Computed values

We ran r2SCAN on NaORb (space group #129) and found that its Fröhlich coupling constant α for electrons is 2.69, its stabilisation energy of the electron polaron is 107 meV, its effective mass of the electron polaron is 0.59 m0, its α<sub>h</sub> is 8.03 and its average LO phonon energy is 38 meV. When KRbBr₂F₂ (space group Cmme, orthorhombic) (superlattice with 2/2 periodicity) is calculated with GW (G₀W₀@r2SCAN), the theoretical band gap is 5.48 eV. When N<sub>2</sub>Sn (space group #205) is calculated with r2SCAN, the mean Bader basin volume V<sub>Bader</sub> of Sn is 11.3 Å³ and the mean Bader basin volume V<sub>Bader</sub> of N is 10.8 Å³. We ran r2SCAN on amorphous Hf<sub>0.45</sub>Sr<sub>0.22</sub>Ta<sub>0.22</sub>Ti<sub>0.11</sub>O<sub>1.89</sub> (remark: a learned potential made the glass) and found that its static dielectric constant is 17.788.